At the r2SCAN level, GeSi3O8 (P3221) shows a single-axis r.m.s. amplitude of vibration of O at 0 K of 6.0 pm, a single-axis r.m.s. amplitude of vibration of O at 300 K of 10.6 pm, a single-axis r.m.s. amplitude of vibration of Si at 0 K of 4.3 pm, a single-axis r.m.s. amplitude of vibration of Si at 300 K of 7.9 pm, a single-axis r.m.s. amplitude of vibration of Ge at 0 K of 3.7 pm and a single-axis r.m.s. amplitude of vibration of Ge at 300 K of 7.9 pm.
At the r2SCAN+U level, the (111) surface of MnSc2O4 (Fd-3m) (ending in half a plane of Sc over Mn, from the bulk band edges) shows an E_vac − E_CBM of 0.03 eV.
At the r2SCAN+rVV10 level, Sm(NH2SO3)3·2H2O (P-1) shows an electron effective mass m_e* at 19° to [110] of 0.76 m0, an electron effective mass m_e* at 13° to [1−1−1] of 0.81 m0 and an electron effective mass m_e* at 18° to [101] of 1.0 m0.
According to r2SCAN, jacutingaite (HgPt2Se3) (remark: metallic, and in good metals electrons carry most of the heat) has a K/μ of 2.71, a speed of longitudinal sound waves of 2.95 km s⁻¹, a shear wave velocity of 1.47 km s⁻¹, an average sound speed v_avg of 1.64 km s⁻¹, a θ_Debye of 176 K and a minimum lattice thermal conductivity of 0.42 W m-1 K-1.
At the r2SCAN level, chalcopyrite-type LiPN2(101) (terminated by a half-occupied layer of N, with Li beneath) shows a surface energy σ of 2.32 J/m^2.
At the r2SCAN level, tetragonal Mn1 Pd9 Pt2 (P4/mmm, tetragonal) (remark: metallic, and in good metals electrons carry most of the heat) shows a K/μ of 3.00, a speed of longitudinal sound waves of 4.59 km s⁻¹, a shear wave velocity of 2.20 km s⁻¹, an average sound speed v_avg of 2.48 km s⁻¹, a θ_Debye of 299 K and a minimum lattice thermal conductivity of 0.82 W m-1 K-1.
At the r2SCAN shifted to the HSE06 gap level, KPuVO5 (C2/c) shows a static index of refraction (electronic only) of 2.00, a high-frequency relative permittivity of 3.98, an optical constant n at 589 nm of 2.08, a long-wavelength refractive-index anisotropy of 0.253, a birefringence Δn at 589 nm of 0.346 and a direct-transition absorption onset at α = 1 × 10⁴ cm⁻¹ of 3.08 eV.
At the r2SCAN+rVV10 level, La3CBr5 (C2/c) shows an energy above the ground-state hull of 0.0 meV/atom, an E_coh per atom of 4.99 eV per atom and a ρ_calc of 5.11 g/cm³.
At the r2SCAN+rVV10 level, La3YSb2 (Ibam) shows a mean Bader charge on lanthanum atoms of 1.06 e, a mean Bader charge on yttrium atoms of 0.60 e and a mean Bader charge on antimony atoms of -1.89 e.
At the r2SCAN, harmonic level, cubic Hf3 Si1 (Pm-3n, cubic) shows a softest optical mode frequency at the Γ point (r2SCAN, negative for an unstable mode) of 78 cm^-1, a highest q = 0 phonon frequency from the analytic part of the r2SCAN dynamical matrix of 222 cm^-1, a softest cell-doubling zone-boundary phonon in r2SCAN (imaginary frequencies given as negative) of 48 cm^-1, a most negative vibrational frequency with the r2SCAN meta-GGA (0 if all frequencies are real) of 0 cm^-1, a maximum phonon wavenumber at the r2SCAN level of 224 cm^-1 and a r²SCAN mean phonon frequency of 128 cm^-1.
At the PBEsol level, orthorhombic Br4 Fe1 Tl1(001) (Pnna, orthorhombic) (slab thickness = 5.1 Å) (remark: not the ground state) shows a total magnetic moment per atom of 0.83 μ_B/atom.
According to r2SCAN with HSE06 band edges, Ge on P's site in Cu2P7 (C2/m) (site 8j at 0.12 0.34 0.17, in the growth that favours it most) has a charge-state 0 formation energy (E_F at the VB maximum) of 1.04 eV and a charge-state -1 formation energy (E_F at the VB maximum) of 1.09 eV.
At the r2SCAN level, trigonal C1 Ge1 Si1 (P3m1, trigonal) (-1% uniaxial strain parallel to [0001]) (remark: without LO-TO splitting) shows a top zone-centre optical mode of 753 cm^-1.
According to r2SCAN+SOC, orthorhombic Ag3 Au1 La2 Si4 (C222, orthorhombic) (under 4.5 GPa pressure) has a theoretical bandgap energy of 0.00 eV.
At the spin-polarised G0W0@r2SCAN (with r2SCAN+U's spin-orbit coupling added) level, tetragonal Hf1 Nb1 O4 (I41md, tetragonal) (start: r²SCAN) shows an exchange splitting of the conduction band edge from G0W0 on top of r2SCAN including spin-orbit coupling of 0.00 eV and a r2SCAN+G0W0+SOC separation between the conduction band edge and the lowest unoccupied d state of 0.00 eV.
At the TASK level, orthorhombic Ag1 Na1 S1 (Cmme, orthorhombic) shows an electron band mass of 0.41 m0.
According to optB86b-vdW, triclinic As3 B4 In1 P1 Sb1 (P1, triclinic) (remark: doubtful: it includes the strain energy of another functional's geometry) has an enthalpy of formation of 0.15 eV per atom.
At the r2SCAN level, monoclinic La1 O4 Sr1 (Cm, monoclinic) shows an energy above the ground-state hull of 90 meV/atom, an E_coh per atom of 5.38 eV per atom and a ρ_calc of 4.85 g/cm³.
According to r2SCAN, tetragonal Ba2 O6 Ta1 Yb1 (I4/m, tetragonal) has a magnetic polarization J of 0.079 T.
According to PBEsol, tetragonal Pt1 Ru1 W1 (P4/nmm, tetragonal) has a density of states N(E) averaged over approximately E_F ± 0.2 eV of 0.605 states/eV per atom, a Voigt–Reuss–Hill shear modulus of 134.8 GPa, a polycrystalline Young's modulus (Hill) of 352.8 GPa, an elastic stiffness constant C11 of 616.9 GPa, an elastic stiffness constant C12 of 84.46 GPa and an elastic stiffness constant C13 of 212.1 GPa.
At the r2SCAN+rVV10 level, Hf0.6Y0.4O1.8 glass (remark: a learned potential made the glass; this method failed its lab check; its conductivities tend to be low) shows an Allen–Feldman κ at 600 K of 0.986 W m-1 K-1.
At the r2SCAN level, tetragonal Ag1 Au1 Mn1 (I4mm, tetragonal) shows an unsigned on-site spin magnetic moment (Mn, w/ SOC) of 4.15 μ_B and a net spin moment with SOC of 4.21 μB per formula unit.
At the r2SCAN+U level, monoclinic C2 O6 V1 (C2/c, monoclinic) shows a main component V_zz of the EFG tensor at V of 4.98 ×10²¹ V/m², a η_Q(V) of 0.16, an abs(C_Q) for V of 6.26 MHz, a V NQR frequency ν_NQR (highest line) of 1.34 MHz, a main component V_zz of the EFG tensor at C of 2.42 ×10²¹ V/m² and a η_Q(C) of 0.56.
According to r2SCAN, rhombohedral O12 W1 Y6 (R-3, rhombohedral) has a highest lattice vibrational frequency of 799 cm^-1, a mean phonon frequency of 336 cm^-1, a Debye temperature from the mean phonon frequency of 645 K, a largest phonon DOS gap of 95 cm^-1, a vibrational zero-point energy of 62.6 meV/atom and a specific heat at constant volume at 298 K of 0.410 kJ/(kg K).